Calculated properties

r²SCAN+rVV10 gives a film of molybdenum phosphide (0001) on magnesium niobate (100) (remark: this method failed a lab check: work of separation) a work of separation of 1.54 J m⁻². r²SCAN+rVV10 predicts that K(110) on Ta-ended TaN(0001) (tungsten carbide structure) has a work of separation of 1.33 J m⁻², a work of adhesion (capped at twice the metal surface energy) of 0.265 J m⁻², a Young contact angle θ$_{Y}$ of 0 deg and an interfacial spacing d of 3.22 Å. r²SCAN+rVV10 predicts that a film of V$_{8}$N(110) on potassium antimonide (10$\bar{1}$1) (remark: this method failed a lab check: work of separation) has a work of separation of 1.23 J m⁻². r²SCAN+rVV10 predicts that a film of antimony trisulfide (100) on bismuth sulfide (100) has a work of separation of 0.517 J m⁻², a shortest film–substrate distance of 3.26 Å and an interface dipole of 0.00176 eV. r²SCAN+rVV10 gives bilayer CuTe2Cl a work of separation of 0.326 J m⁻², a shear-mode force constant per unit area of 20.8 GPa/nm and an interlayer gap measured between outermost atom centers of 2.61 Å. r²SCAN+rVV10 gives P-3m1 HfTe2(0001) on F-43m SiC(110) (remark: this method failed a lab check: work of separation) a work of separation of 0.34 J m⁻². r²SCAN+rVV10 gives a film of YPt$_{3}$(100) on copper(100), fit 4 a work of separation of 3.69 J m⁻² and a shortest film–substrate distance of 2.41 Å. r²SCAN+rVV10 predicts that a film of PrPt$_{2}$(100) on copper(100) has a work of separation of 2.96 J m⁻², a shortest film–substrate distance of 2.51 Å and a contact potential difference of -0.37 eV. r²SCAN+rVV10 predicts that a film of tantalum carbide (100) on Bi$_{2}$Al$_{4}$O$_{9}$(010) (remark: this method failed a lab check: work of separation) has a work of separation of 0.662 J m⁻². r²SCAN+rVV10 gives a film of tungsten diselenide (0001) on ruthenium diantimonide (010) a work of separation of 0.33 J m⁻², a shortest film–substrate distance of 3.45 Å and an interface dipole of -0.06 eV. r²SCAN+rVV10 predicts that P21 HfZrO4(001) [ferroelectric hafnia (100)] on R3m Sb2TeSe2(0001) has a work of separation of 0.316 J m⁻² and a shortest film–substrate distance of 3.23 Å. r²SCAN+rVV10 predicts that P63/mmc MgMoN2(0001) on P63mc ZnO(11-20) has a work of separation of 2.08 J m⁻² and a shortest film–substrate distance of 1.93 Å. r²SCAN+rVV10 predicts that a film of silicon(100) on lithium hydroxide (001) has a work of separation of 0.202 J m⁻², a shortest film–substrate distance of 2.48 Å and an interface dipole of 0.939 eV. r²SCAN+rVV10 gives Pb(111) on Si-ended Ti3SiC2(0001) (312 MAX structure) a work of separation of 1.28 J m⁻², a work of adhesion (capped at twice the metal surface energy) of 0.93 J m⁻², a Young contact angle θ$_{Y}$ of 0 deg and an interfacial spacing d of 2.53 Å. r²SCAN+rVV10 gives Fm-3m Al(100) on Pa-3 PdSb2(100) a work of separation of 1.45 J m⁻², a shortest film–substrate distance of 2.56 Å and a contact potential difference of -0.127 eV. r²SCAN+rVV10 predicts that a film of ruthenium diboride (110) on cadmium fluoride (111) (remark: this method failed a lab check: work of separation) has a work of separation of 1.13 J m⁻². r²SCAN+rVV10 gives P21/c MoO2(10-1) on I41/amd Zr9S2(101) a work of separation of 3.62 J m⁻², a shortest film–substrate distance of 1.99 Å and a contact potential difference of 2.76 eV. r²SCAN+rVV10 gives the nickel(001)/magnesium orthosilicate (100) interface (remark: this method failed a lab check: a work of adhesion's change between two substrates) a work of separation of 1.23 J m⁻², a work of adhesion (capped at twice the metal surface energy) of 1.23 J m⁻² and a Young contact angle θ$_{Y}$ of 125 deg. r²SCAN+rVV10 gives a film of PdCu$_{3}$(100) on ferroelectric orthorhombic hafnium oxide (100) (remark: this method failed a lab check: work of separation) a work of separation of 1.26 J m⁻². r²SCAN+rVV10 predicts that a film of zirconium pentatelluride (010) on tantalum monoboride (010) has a work of separation of 0.54 J m⁻², a shortest film–substrate distance of 2.20 Å and a contact potential difference of -0.13 eV. r²SCAN+rVV10 predicts that a film of beryllium selenide (110) on copper gallium sulfide (110) has a work of separation of 1.39 J m⁻², a shortest film–substrate distance of 2.07 Å and an interface dipole of -0.0295 eV. r²SCAN+rVV10 predicts that a film of K$_{2}$Pt(110) on arsenic triselenide (010) has a work of separation of 0.746 J m⁻², a shortest film–substrate distance of 2.36 Å and an interface dipole of -1.98 eV. r²SCAN+rVV10 gives a film of gold(111) on lead chloride (001) (remark: this method failed a lab check: work of separation) a work of separation of 0.565 J m⁻². r²SCAN+rVV10 gives a film of zirconium tritelluride (001) on cobalt disilicide (111) a work of separation of 0.672 J m⁻², a shortest film–substrate distance of 2.66 Å and a contact potential difference of -0.433 eV.